Simulation summary

| formula | space group | functional | remark | longitudinal speed of sound in a polycrystal [km/s] | transverse speed of sound in a polycrystal [km/s] | elastic Debye temperature [K] |
|---|---|---|---|---|---|---|
| AlYB | No. 63 | PBEsol | - | 6.335 | 3.749 | 480.2 |
| CaLiH3 | No. 221 | PET-OMat-S+D3(BJ) (machine-learned potential) | - | 8.459 | 5.725 | 896.5 |
| Zn3Mg3S2Te4 | No. 1 | HISS | - | 4.293 | 2.228 | 246.6 |
| TiBiO3 | Pm-3m | PET-OMat-S (machine-learned potential) | - | 5.618 | 2.667 | 385.2 |
| GaCuCa2 | No. 225 | PET-OMat-S (machine-learned potential) | - | 3.933 | 2.066 | 239.8 |
| Mg5S3TeSe | No. 44 | PBEsol | - | 5.958 | 3.553 | 434.0 |
| Sn2Ca4Se5S | No. 5 | PBEsol | - | 4.610 | 2.627 | 295.6 |
| Rh4SrBaGe2As2 | No. 38 | PBEsol | - | 4.040 | 2.272 | 277.7 |
| GaY3N | No. 221 | SevenNet-0 (machine-learned potential) | - | 4.965 | 2.591 | 310.0 |
| TaCs2Br6 | No. 225 | PET-MAD-S 1.6 (machine-learned potential) | - | 2.086 | 1.226 | 123.8 |
| ZnMgCd2S2Se2 | No. 6 | PBEsol | - | 4.240 | 2.002 | 231.3 |
| Mn3Se4 | No. 227 | SevenNet-0 (machine-learned potential) | not the ground state | 3.872 | 1.984 | 235.7 |
| MgYAuCu | F-43m | SevenNet-0 (machine-learned potential) | - | 3.343 | 1.066 | 133.5 |
| Pd4LuLaBa2P4 | No. 12 | PBEsol | - | 4.411 | 2.260 | 272.4 |
| ScAlBr6 | Fm-3m | PET-MAD-S 1.6+D3(BJ) (machine-learned potential) | - | 4.537 | 2.634 | 269.6 |
| TiNbWAl | I4/mmm | HSE06 | - | 5.352 | 2.582 | 340.1 |
| ZnAgCuGeS4 | No. 82 | PBEsol | - | 4.962 | 2.429 | 301.8 |